First-principles data

Task: estimate the HSE06 result for Ac2NiMnO6 in R-3.
Answer: total spin moment 5.0 μB per formula unit

Q: What does r²SCAN give for CuO3V in R3c, No. 161?
A: The total spin moment is 0.00 μB per formula unit.

Q: What does PBE give for alpha-MoB2 in P6/mmm?
A: The net moment per formula unit is 0.00 μB.

Q: What does r2SCAN+U give for Cu2VO3 in P1?
A: The magnetic moment per formula unit is 1.00 μB.

Q: What does PBE0 give for lithium hexafluoroaluminate (Li3AlF6) in Fm-3m, No. 225?
A: The net magnetic moment is 0.00 μB per formula unit.

Q: What does r²SCAN give for LaNiSn in Pnma, No. 62?
A: The net moment per formula unit is 0.00 μB.

Q: What does LDA give for manganese distannide (MnSn2) in I4/mcm, No. 140 (remark: other calculations of this phase find no net moment)?
A: The net magnetic moment is 1.90 μB per formula unit.

Q: What does r2SCAN+rVV10 give for AlO6Ti2Tl in Immm, No. 71?
A: The net magnetic moment is 0.00 μB/formula unit.

Task: estimate the r²SCAN result for AgRb2Se4Ta in C2, No. 5.
Answer: total spin moment per formula unit 0.00 μB

Task: estimate the r2SCAN+rVV10 result for B2O6S in Cc, No. 9.
Answer: total spin moment 0.00 μB per formula unit

Task: estimate the r²SCAN result for PtSSi in P213, No. 198.
Answer: total magnetic moment 0.00 μB/formula unit

Q: What does r2SCAN+U give for Mn3O8 in R-3m, No. 166?
A: The total magnetic moment is 5.00 μB/formula unit.

Q: What does r2SCAN+rVV10 give for Al2SbAs in Pmn21?
A: The net moment is 0.00 μB/formula unit.

Q: What does r²SCAN give for B6Fe6Os3ScY2 in C222, No. 21?
A: The magnetic moment is 3.90 μB/formula unit.

Q: What does r2SCAN+rVV10 give for Ba2Cd in I4/mmm, No. 139?
A: The magnetic moment is 0.00 μB per formula unit.

Task: estimate the r²SCAN result for B2S2Se2Sr in Cc, No. 9.
Answer: net magnetic moment 0.00 μB per formula unit